PdMnSi in P-62m by PBE => volume of the conventional unit cell (9 atoms) 127.1 Å³
CrScC$_{2}$ in P4/nmm by mBEEF => volume of the conventional unit cell (Z = 2) 83.09 Å³